First-principles data

crystal	space group	functional	result
Al5La5Sn	P-6m2, #187	DFT-r2SCAN	density of states at the Fermi level with spin-orbit coupling 0.74 per eV per atom
AsGa3Pt4Sr2	P-4m2, #115	DFT-r2SCAN	density of states at the Fermi level with spin-orbit coupling 0.39 per eV per atom
C15 Ir2La	-	DFT-r2SCAN	density of states at the Fermi level with spin-orbit coupling 0.56 per eV per atom; E_coh (SOC) 6.32 eV per atom
Bi2CaO8Os	P2/m, #10	DFT-r2SCAN	density of states at the Fermi level with spin-orbit coupling 0.09 per eV per atom
Cu3IrSn4Sr2	P-4m2, #115	DFT-r2SCAN	density of states at the Fermi level with spin-orbit coupling 0.45 per eV per atom
AuGaLa	Imm2, #44	DFT-r2SCAN	density of states at the Fermi level with spin-orbit coupling 0.42 per eV per atom
FeMgSb6	C2/m, #12	r2SCAN+rVV10	density of states at the Fermi level with spin-orbit coupling 0.35 per eV per atom
La4RhAsTe2	P2/m	r2SCAN+rVV10	density of states at the Fermi level with spin-orbit coupling 0.71 per eV per atom
CrMn2S6Tl2	C2/m, #12	DFT-r2SCAN	density of states at the Fermi level with spin-orbit coupling 0.35 per eV per atom
RhBi2	Pnnm	r2SCAN+rVV10	density of states at the Fermi level with spin-orbit coupling 0.31 per eV per atom
PtPu2	Pnma, #62	DFT-r2SCAN	density of states at the Fermi level with spin-orbit coupling 2.10 per eV per atom
Ru3Ta2Zn	P4/mmm, #123	DFT-r2SCAN	density of states at the Fermi level with spin-orbit coupling 0.28 per eV per atom; E_coh (SOC) 6.27 eV per atom
CuScSe2SnTe	Cmcm, #63	DFT-r2SCAN	density of states at the Fermi level with spin-orbit coupling 0.009 per eV per atom
L12 Pt3Cu	Pm-3m	DFT-r2SCAN	density of states at the Fermi level with spin-orbit coupling 0.84 per eV per atom; E_coh (SOC) 4.95 eV per atom
CoPt2Zn8	Immm, #71	DFT-r2SCAN	density of states at the Fermi level with spin-orbit coupling 0.30 per eV per atom; E_coh (SOC) 2.71 eV per atom
Hf3ScZr2	P-62m, #189	DFT-r2SCAN	density of states at the Fermi level with spin-orbit coupling 0.60 per eV per atom; E_coh (SOC) 5.55 eV per atom
Ag3Au2Sr8	Cmmm, #65	DFT-r2SCAN	density of states at the Fermi level with spin-orbit coupling 0.90 per eV per atom
SrAu3Si	P4/nmm	DFT-r2SCAN	density of states at the Fermi level with spin-orbit coupling 0.44 per eV per atom
Mo3W	Fm-3m, #225	DFT-r2SCAN	density of states at the Fermi level with spin-orbit coupling 0.50 per eV per atom
Hf2Ir5Ni	Pbam, #55	DFT-r2SCAN	density of states at the Fermi level with spin-orbit coupling 0.59 per eV per atom; E_coh (SOC) 6.85 eV per atom
V4AuAl3	Immm	DFT-r2SCAN	density of states at the Fermi level with spin-orbit coupling 0.56 per eV per atom
Ca4Pt3Ge	Pmm2	DFT-r2SCAN	density of states at the Fermi level with spin-orbit coupling 0.48 per eV per atom
CeEuTe4	P4mm, #99	r2SCAN+rVV10	density of states at the Fermi level with spin-orbit coupling 0.91 per eV per atom
In2Sn4Sr3	C2/m, #12	DFT-r2SCAN	density of states at the Fermi level with spin-orbit coupling 0.15 per eV per atom